GGA-PBEsol run on ZnCo2Ge (No. 225) finished: net magnetic moment = 0.00 μB per formula unit
r2SCAN meta-GGA run on CaCu2O3 (No. 65) finished: magnetic moment = 0.00 μB per formula unit
HSE06 hybrid DFT run on HfVO4 (I41md) finished: magnetic moment per formula unit = 1.00 μB
r2SCAN meta-GGA run on In2NbO5 (No. 194) finished: magnetic moment = 0.00 μB/formula unit
r²SCAN+U run on Cu3Mg2SbO6 (No. 193) finished: total magnetic moment per formula unit = 0.00 μB
r²SCAN+rVV10 run on GdBrCl (No. 186) finished: net moment = 0.00 μB/formula unit
optB86b-vdW run on InTe (indium(II) telluride) (No. 194) finished: magnetic moment = 0.00 μB per formula unit
r2SCAN meta-GGA run on SrPtSi (P213) finished: magnetic moment = 0.00 μB/formula unit
r2SCAN meta-GGA run on Fe3Cu (I4/mmm) (remark: another spin order may be lower) finished: net magnetic moment per f.u. = 8.44 Bohr magnetons
r²SCAN+rVV10 run on Cr2RuSb6 (No. 58) finished: magnetic moment = 0.00 μB/formula unit
r2SCAN meta-GGA run on NiNbO4 (C2/m) (remark: the magnetic order is undecided) finished: total spin moment = 1.00 μB per formula unit
r²SCAN+rVV10 run on Ti3Sn7O20 (No. 65) finished: net moment = 0.00 μB/formula unit